PET-OMat-S (machine-learned potential) predicts that BaSrCa2Li (P4/mmm) has a lowest ω_opt(Γ) (< 0 if imaginary) of 11.37 cm^-1.

r2SCAN predicts that SnSTe (I212121) (-2% uniaxial strain along [100]) has a lowest ω_opt(Γ) (< 0 if imaginary) of 10.08 cm^-1.

PBEsol predicts that RhHfAs (F-43m) (on the lattice of TiRhAs) has a lowest ω_opt(Γ) (< 0 if imaginary) of 212.2 cm^-1 and a birefringence (ne − no) of 0.000.

EAM (force field) predicts that CoPt7 (Fm-3m) has a lowest ω_opt(Γ) (< 0 if imaginary) of 70.05 cm^-1.